Computed values

## monoclinic K₄OCl₂ in #12
r2SCAN meta-GGA results
unit cell volume: 372.5 Å³
number of atoms in the cell: 14